{"compound": "Ga2S2Se", "space_group": "R-3m", "method": "r²SCAN+D3(BJ)", "cell volume (hexagonal axes) [Å³]": 294.6, "number of atoms in the cell": 15, "volume per atom [Å³]": 19.64}
{"compound": "SrPtCl6", "space_group": "No. 166", "method": "r²SCAN+rVV10", "cell volume (hexagonal axes, Z = 3) [Å³]": 603.8}
{"compound": "Ga6P5As", "space_group": "No. 21", "method": "GFN1-xTB (tight binding)", "cell volume (24 atoms) [Å³]": 545.7}
{"compound": "Ni2IrO4", "space_group": "No. 71", "method": "r²SCAN+U", "cell volume (28 atoms) [Å³]": 300.2}
{"compound": "Zr2Rh3Si", "space_group": "R-3m", "method": "r2SCAN", "cell volume (hexagonal axes, 18 atoms) [Å³]": 285.8}
{"compound": "SiSn", "space_group": "No. 44", "method": "AM05", "cell volume [Å³]": 229.3, "number of atoms in the cell": 8}
{"compound": "monoclinic hafnium dioxide", "method": "PBE", "cell volume [Å³]": 141.6, "number of atoms in the cell": 12, "volume per atom [Å³]": 11.80}
{"compound": "SrNiGeZn2", "space_group": "No. 63", "method": "HSE06", "cell volume [Å³]": 383.1, "number of formula units Z": 4, "volume per atom [Å³]": 19.15}
{"compound": "bismuth oxysulphide", "space_group": "No. 58", "method": "HSE06", "cell volume [Å³]": 178.7, "number of formula units Z": 2}
{"compound": "BeCu2Cl4", "space_group": "No. 121", "method": "M06-SX", "cell volume [Å³]": 280.2, "number of formula units Z": 2, "volume per atom [Å³]": 20.02}
{"compound": "cadmium thioindate", "space_group": "No. 160", "method": "LDA", "cell volume (hexagonal axes, Z = 3) [Å³]": 495.0, "volume per atom [Å³]": 23.57}
{"compound": "Ca4In2Sn5", "space_group": "P2/m", "method": "r2SCAN", "cell volume (Z = 1) [Å³]": 298.9, "volume per atom [Å³]": 27.17}
{"compound": "BaNi2P2O8", "space_group": "No. 148", "method": "PBEsol", "cell volume (hexagonal axes, Z = 3) [Å³]": 457.5, "volume per atom [Å³]": 11.73}
{"compound": "CaSiP2O8", "space_group": "No. 15", "method": "PBEsol", "cell volume (48 atoms) [Å³]": 533.8}
{"compound": "Pd6MgIn", "space_group": "No. 65", "method": "vdW-DF3-opt2", "cell volume [Å³]": 250.8, "number of formula units Z": 2, "volume per atom [Å³]": 15.67}
{"compound": "Zn2SeTe", "space_group": "No. 156", "method": "MACE-MPA-0 (machine-learned potential)", "cell volume [Å³]": 106.9, "number of atoms in the cell": 4}
{"compound": "Lu2MoO6", "space_group": "No. 15", "method": "r²SCAN+U", "cell volume [Å³]": 876.2, "number of atoms in the cell": 72}
{"compound": "Cu3Zn2O5", "space_group": "No. 10", "method": "r2SCAN", "cell volume (Z = 8) [Å³]": 892.8}
{"compound": "RuRh4Pt4", "space_group": "No. 139", "method": "r2SCAN", "cell volume (Z = 2) [Å³]": 259.6, "volume per atom [Å³]": 14.42}
{"compound": "Mn4Fe3Ni", "space_group": "No. 69", "method": "PBEsol", "cell volume [Å³]": 344.6, "number of atoms in the cell": 32}
{"compound": "NaScCdH6", "space_group": "P-6", "method": "r²SCAN+SOC", "cell volume [Å³]": 89.51, "number of atoms in the cell": 9}
{"compound": "MgBe4Se2S3", "space_group": "No. 44", "method": "r²SCAN+rVV10", "cell volume (Z = 2) [Å³]": 338.0}
{"compound": "SrCu3S3O", "space_group": "Pm", "method": "r2SCAN", "cell volume [Å³]": 155.7, "number of formula units Z": 1}
{"compound": "Al2NP", "space_group": "No. 38", "method": "PET-OMat-S+D3(BJ) (machine-learned potential)", "remark": "doubtful: it relaxed to a cell whose proportions differ from the given one's by over 8%", "cell volume [Å³]": 369.6, "number of formula units Z": 6}
{"compound": "Ag7Au", "space_group": "No. 2", "method": "PBEsol", "cell volume (Z = 1) [Å³]": 133.5, "volume per atom [Å³]": 16.69}
{"compound": "Ge2Ga2Se5", "space_group": "No. 164", "method": "rev-vdW-DF2", "cell volume (9 atoms) [Å³]": 199.2}
{"compound": "CdSnMgO3", "space_group": "No. 25", "method": "TPSS", "cell volume (Z = 2) [Å³]": 214.5}
{"compound": "ZnSiBi2", "space_group": "No. 122", "method": "HSE06", "cell volume (Z = 4) [Å³]": 490.0}
{"compound": "Rh2CdIn3", "space_group": "No. 69", "method": "mBEEF", "cell volume (Z = 4) [Å³]": 502.2}
{"compound": "aluminium oxide", "space_group": "No. 58", "method": "r2SCAN", "cell volume [Å³]": 132.8, "number of atoms in the cell": 10}
{"compound": "NaTaNbSe4", "space_group": "No. 156", "method": "vdW-DF-cx", "cell volume (Z = 1) [Å³]": 150.8}
{"compound": "ScHfTi2C4", "space_group": "No. 10", "method": "r2SCAN", "cell volume [Å³]": 90.46, "number of atoms in the cell": 8}